* As3PSi2Zn2 in No. 5, CB electrons: HSE06+SOC maximum PF/τ at room temperature 10 ×10¹⁰ W/(m K² s), maximum PF/τ at 600 K 31 ×10¹⁰ W/(m K² s), maximum PF/τ at 900 K 68 ×10¹⁰ W/(m K² s)
* beryllium arsenide BeAs2 in No. 15, CB electrons: HSE06+SOC maximum power factor divided by relaxation time at room temperature with a Seebeck coefficient magnitude of at least 100 μV/K 14 ×10¹⁰ W/(m K² s)
* SrScO(AsO4) in C2/c, electrons: HSE06+SOC maximum PF/τ at room temperature 2.8 ×10¹⁰ W/(m K² s), maximum PF/τ at 600 K 7.8 ×10¹⁰ W/(m K² s), maximum PF/τ at 900 K 14 ×10¹⁰ W/(m K² s)
* kyawthuite (BiO4Sb) in No. 15, CB electrons: r²SCAN+SOC maximum PF/τ at room temperature 7.0 ×10¹⁰ W/(m K² s), maximum PF/τ at 600 K 16 ×10¹⁰ W/(m K² s), maximum PF/τ at 900 K 25 ×10¹⁰ W/(m K² s)
* Be5Te3Se2 in I-4m2, electrons: r²SCAN+SOC maximum PF/τ at room temperature 6.6 ×10¹⁰ W/(m K² s), maximum PF/τ at 600 K 20 ×10¹⁰ W/(m K² s), maximum PF/τ at 900 K 38 ×10¹⁰ W/(m K² s)
* lanthanum yttrium nitride LaY2N3 in No. 12, hole-type charge carriers: HSE06+SOC maximum PF/τ at room temperature 29 ×10¹⁰ W/(m K² s), maximum PF/τ at 600 K 86 ×10¹⁰ W/(m K² s), maximum PF/τ at 900 K 130 ×10¹⁰ W/(m K² s)
* cubic Cl3CsSr in No. 221, CB electrons: HSE06+SOC maximum PF/τ at room temperature 2.7 ×10¹⁰ W/(m K² s), maximum PF/τ at 600 K 7.4 ×10¹⁰ W/(m K² s), maximum PF/τ at 900 K 13 ×10¹⁰ W/(m K² s)
* Hg2CdZnS4 in I-42m, holes: HSE06+SOC maximum PF/τ at room temperature 13 ×10¹⁰ W/(m K² s), maximum PF/τ at 600 K 42 ×10¹⁰ W/(m K² s), maximum PF/τ at 900 K 73 ×10¹⁰ W/(m K² s)